crystal	symmetry	functional	result
La₂C	P3̄m1, #164	HSE03+SOC	DOS within ~0.2 eV of E_F 0.604 states/eV per atom; Fermi-surface average of v_F 3.870 10⁵ m/s
Y₆O	P3̄1m, #162	r2SCAN	DOS within ~0.2 eV of E_F 1.380 states/eV per atom